First-principles data

Calculations on the B<sub>P</sub> defect in AgP<sub>15</sub> (P-1) with the study of a defect (r2SCAN+rVV10, along one configuration coordinate) yield a width of the defect's emission band at half its height, at 300 K of 0.41 eV and a defect's Huang-Rhys factor of 14.6.

Calculations on the Mg<sub>In</sub> defect in In<sub>4</sub>GeS<sub>4</sub> (Pa-3) with the study of a defect (r2SCAN, along one configuration coordinate) yield a width of the defect's emission band at half its height, at 300 K of 0.43 eV and a defect's Huang-Rhys factor of 27.0.

Calculations on the Fe<sub>Sb</sub> defect in ScSb<sub>3</sub>Te<sub>6</sub> (R-3m) with the study of a defect (r2SCAN+rVV10, along one configuration coordinate) yield a width of the defect's emission band at half its height, at 300 K of 0.16 eV.

With the study of a defect (r2SCAN, along one configuration coordinate), we obtain for Ge on Cu's site in Cu2HgIn2S5 (Cm) a width of the defect's emission band at half its height, at 300 K of 0.32 eV and a defect's Huang-Rhys factor of 10.5.

Calculations on the As<sub>Te</sub> defect in Te<sub>7</sub>O<sub>6</sub>F<sub>30</sub> (R-3) with the study of a defect (r2SCAN+rVV10, along one configuration coordinate) yield a width of the defect's emission band at half its height, at 300 K of 0.71 eV and a defect's Huang-Rhys factor of 26.4.